EAM (force field) predicts that Ta<sub>4</sub>Mo<sub>3</sub> (I4mm) has an elastic Debye temperature θ<sub>D</sub> of 317.1 K.